Simulation summary

Q: What does r2SCAN+rVV10 shifted to the HSE06 gap give for BiI2Br in C2/m?
A: The refractive index (589 nm, 47° from c) is 2.59, the n_b(589 nm) is 2.66 and the refractive index at 589 nm for light polarized at 28° to a is 2.84.

Q: What does r2SCAN shifted to the HSE06 gap give for Ca2SnO4 in Cmce?
A: The n_a(589 nm) is 1.85, the n_b(589 nm) is 1.90 and the n (E ∥ c, λ = 589 nm) is 1.89.

Task: estimate the r2SCAN shifted to the HSE06 gap + spin-orbit coupling result for PtRbCsH2 in R3m.
Answer: refractive index for 589 nm light polarised normal to the c axis 2.09 and n (E ∥ c, λ = 589 nm) 1.91

Task: estimate the r2SCAN+U+rVV10 shifted to the HSE06 gap result for CoLaCsCl6 in C2.
Answer: n (E ∥ c, λ = 589 nm) 1.66, n_a(589 nm) 1.69 and n_b(589 nm) 1.69

Q: What does r2SCAN shifted to the HSE06 gap + spin-orbit coupling give for C8H24As6BiN2RbS12 in R-3?
A: The refractive index for 589 nm light polarised normal to the c axis is 2.68 and the n (E ∥ c, λ = 589 nm) is 2.28.

Q: What does r2SCAN+rVV10 shifted to the HSE06 gap give for ScAc2Rb3S6 in C2/m?
A: The refractive index along c* at a wavelength of 589 nm is 2.14, the n_b(589 nm) is 2.26 and the n_a(589 nm) is 2.26.

Task: estimate the r2SCAN shifted to the HSE06 gap result for Li4Y3SbS8 in R-3m.
Answer: refractive index for 589 nm light polarised normal to the c axis 2.80 and n (E ∥ c, λ = 589 nm) 2.60

Q: What does r2SCAN+rVV10 shifted to the HSE06 gap give for Tl2TeBr6 in P4/mnc?
A: The refractive index for 589 nm light polarised normal to the c axis is 2.68 and the n (E ∥ c, λ = 589 nm) is 2.69.